First-principles data

Compound, Symmetry, Functional, Result
L12 Ag3Au, -, PBE+D3(BJ), unit-cell volume (4 atoms) 67.51 Å³; volume per atom 16.88 Å³
MgBe2ZnS4, P-42m, mBEEF, unit-cell volume 140.6 Å³; number of formula units Z 1
O5Pb3Si, P2_1, r²SCAN, unit-cell volume 295.9 Å³; number of formula units Z 2; volume per atom 16.44 Å³
Ge4Se3Te, R3m, r²SCANh, unit-cell volume (hexagonal axes) 638.2 Å³; number of atoms in the cell 24
GdS, Fm-3m, r²SCAN, unit-cell volume (8 atoms) 174.6 Å³
AuIn4La12Pd, P-62m, r²SCAN+SOC, unit-cell volume (18 atoms) 575.9 Å³
OsO2, P42/mnm, optB88-vdW, unit-cell volume 64.97 Å³; number of formula units Z 2
FLaO2Zn, Pnma, HSE06, unit-cell volume 264.2 Å³; number of atoms in the cell 20